Computed values

1. ordered BaZr$_{0.5}$Ti$_{0.5}$O$_{3}$ (Fm$\bar{3}$m, no. 225), neutral barium vacancy ($\mathrm{V_{Ba}}$), 40-atom cell: PBEsol (remark: doubtful) net spin moment of the cell 0.423 μB, largest spin moment on one atom 0.019 μB
2. ordered Mg$_{0.5}$Zn$_{0.5}$O (Pm, no. 6), nitrogen-for-oxygen substitution ($\mathrm{N_{O}}$) (site 6 of 8), 6.25% N: PBE+D3 net spin moment of the cell 1 μB, largest spin moment on one atom 0.636 μB
3. Ta2O5 (Cmmm), N substituting for O (site 3 of 3), 5% N: PBE net spin moment of the cell 1.001 μB
4. In2Ga3Al3N8 (Pm), Mn substituting for Al (site 2 of 3), 1 in 6: PBEsol net spin moment of the cell 4 μB, largest spin moment on one atom 3.443 μB
5. CrOCl, Se substituting for Cl in a sheet, 12.5% Se: PBE net spin moment of the cell 23 μB, largest spin moment on one atom 2.764 μB
6. ordered CuIn$_{0.5}$Al$_{0.5}$O$_{2}$ (R$\bar{3}$m, no. 166), neutral copper on the aluminum site ($\mathrm{Cu_{Al}}$), 32-atom cell: PBE (remark: doubtful) net spin moment of the cell 0.123 μB, largest spin moment on one atom 0.064 μB
7. Ba2ZrSnO6 (P4/mmm), neutral Ba vacancy, 30-atom cell: PBEsol (remark: doubtful: the moment doesn't fit the electron count, so bands are partly filled on this k-mesh) net spin moment of the cell 0.758 μB, largest spin moment on one atom 0.045 μB
8. ordered LiTa$_{0.5}$Nb$_{0.5}$O$_{3}$ (R3, no. 146), zirconium-for-tantalum substitution ($\mathrm{Zr_{Ta}}$), 1 in 4: PBEsol net spin moment of the cell 1 μB, largest spin moment on one atom 0.088 μB
9. CaLi$_{4}$N$_{2}$ (I4$_{1}$/amd, no. 141), magnesium-for-lithium substitution ($\mathrm{Mg_{Li}}$) (12-fold site), 6.25% Mg: PBEsol (remark: doubtful) net spin moment of the cell 0.117 μB, largest spin moment on one atom 0.007 μB
10. ordered Sn$_{0.5}$Si$_{0.5}$O$_{2}$ (I$\bar{4}$, no. 82), bismuth-for-silicon substitution ($\mathrm{Bi_{Si}}$), 1 in 5: LDA net spin moment of the cell 1 μB, largest spin moment on one atom 0.191 μB
11. caesium silver indium chloride double perovskite, selenium-for-chlorine substitution ($\mathrm{Se_{Cl}}$), 16.7% Se: PBE+D3 net spin moment of the cell 0.979 μB, largest spin moment on one atom 0.846 μB
12. gallium monotelluride (GaTe), neutral gallium vacancy ($\mathrm{V_{Ga}}$) (site 3 of 3) in a sheet, 36-atom cell: PBE (remark: doubtful) net spin moment of the cell 0.229 μB, largest spin moment on one atom 0.030 μB
13. ferroelectric orthorhombic hafnium(IV) oxide, lanthanum-for-hafnium substitution ($\mathrm{La_{Hf}}$), 1 in 8: r2SCAN net spin moment of the cell 0.999 μB, largest spin moment on one atom 0.461 μB
14. TaNbO5 (P2/m), neutral O vacancy (site 2 of 6), 28-atom cell: PBE (remark: doubtful: the moment doesn't fit the electron count, so bands are partly filled on this k-mesh) net spin moment of the cell 1.454 μB, largest spin moment on one atom 0.458 μB
15. Si$_{8}$C$_{7}$N (P$\bar{4}$m2, no. 115), far pair: PBE (remark: doubtful) net spin moment of the cell 0.154 μB, largest spin moment on one atom 0.004 μB
16. rock-salt lead monosulfide, gallium-for-lead substitution ($\mathrm{Ga_{Pb}}$), 1 in 16: PBEsol (remark: doubtful) net spin moment of the cell 0.407 μB, largest spin moment on one atom 0.095 μB
17. ordered Sr$_{0.5}$Ca$_{0.5}$F$_{2}$ (R$\bar{3}$m, no. 166), silver-for-calcium substitution ($\mathrm{Ag_{Ca}}$), under -1.5% of biaxial strain in the (0001) plane ({111} on the underlying cubic axes), 1 in 4: PBEsol net spin moment of the cell 1 μB, largest spin moment on one atom 0.538 μB
18. Cs2ReCl6 (Fm-3m), W substituting for Re, 1 in 4: vdW-DF2 net spin moment of the cell 11 μB, largest spin moment on one atom 2.231 μB
19. barium aluminum tantalate (Ba$_{2}$AlTaO$_{6}$) (P4/mmm, no. 123), neutral tantalum vacancy ($\mathrm{V_{Ta}}$), 40-atom cell: LDA net spin moment of the cell 5 μB, largest spin moment on one atom 0.466 μB
20. AsFe$_{2}$SbO$_{6}$ (R3m, no. 160), neutral interstitial hydrogen ($\mathrm{H_{i}}$), 30-atom cell: PBE (remark: doubtful) net spin moment of the cell 0.112 μB, largest spin moment on one atom 3.755 μB
21. orthorhombic SiS2 (Ibam), Al substituting for Si, 1 in 16: LDA (remark: doubtful) net spin moment of the cell 0.057 μB, largest spin moment on one atom 0.009 μB
22. strontium nitride chloride (Sr$_{2}$NCl) (R$\bar{3}$m, no. 166), carbon-for-nitrogen substitution ($\mathrm{C_{N}}$), 1 in 7: PBE net spin moment of the cell 0.999 μB, largest spin moment on one atom 0.311 μB
23. ordered WS$_{1.25}$Se$_{0.75}$ (P3m1, no. 156), niobium-for-tungsten substitution ($\mathrm{Nb_{W}}$) (site 4 of 4), 1 in 12: PBE+D3(BJ) (remark: doubtful) net spin moment of the cell 0.202 μB, largest spin moment on one atom 0.037 μB
24. MoSSe (P$\bar{6}$m2, no. 187), arsenic-for-selenium substitution ($\mathrm{As_{Se}}$) (site 1 of 2), 1 in 12: LDA (remark: doubtful) net spin moment of the cell 0.274 μB, largest spin moment on one atom 0.035 μB